Simulation summary

formula	space group	system	theory	result
CaZrNi2	P4/mmm	-	r2SCAN	volume-specific absorption cross-section σ$_{abs}$/V of a small sphere in H₂O (400–700 nm) 22 μm²/μm³; volume-specific absorption cross-section σ$_{abs}$/V of a small sphere in H₂O (700–1350 nm) 5.8 μm²/μm³
Mg$_3$Al$_{14}$O$_{24}$	Cm, No. 8	-	HSE06	calculated smallest valence-to-conduction band separation at the same k-point 6.59 eV; calculated electronic band gap E$_g$ with SOC included 6.44 eV
Na$_2$Li(NH$_2$)$_3$	P4$_2$/m, No. 84	Na interstitial (Na$_{i}$), μ$_i$ fixed by the host's decomposition phases	r2SCAN with HSE06 band edges	ΔE$_f$(q = +1) with the Fermi energy at the VBM -2.34 eV; ΔE$_f$(q = 0) with the Fermi energy at the VBM 1.63 eV
Rb$_3$TlCu$_2$Nb$_2$O$_2$Te$_6$	P2$_1$, No. 4	-	HSEsol	volume 32.6 Å3/atom
Ca$_6$CoPd$_8$Si$_3$	C2/m, No. 12	-	PBEsol	mass per unit volume 6.55 g cm⁻³; energy above the convex hull of competing phases 34 meV atom⁻¹; total DOS at the Fermi energy 0.34 per eV per atom
RbLa9Ir4O24	I4/m	-	r2SCAN	stiffness matrix element C$_{11}$ 172 GPa; stiffness matrix element C$_{12}$ 82.6 GPa; stiffness matrix element C$_{13}$ 99.9 GPa; stiffness matrix element C$_{33}$ 289 GPa; stiffness matrix element C$_{44}$ 56.2 GPa; stiffness matrix element C$_{66}$ 47.8 GPa
C$_9$H$_{10}$HoNO$_9$	P$\bar{1}$, No. 2	-	r2SCAN+rVV10	bulk modulus 22 GPa
La$_2$RhSn$_2$	C2/m, No. 12	-	r2SCAN	electric field gradient (EFG) V$_{zz}$ at rhodium nuclei 11.7 ×10²¹ V/m²; η$_Q$(Rh) 0.77